K2(NO2)I (Cm, No. 8) by BSE on r²SCAN → linear dichroism in O K-edge XAS 8.848 Mb, Bethe-Salpeter exciton binding energy E_b of the first O 1s absorption peak 6.2 eV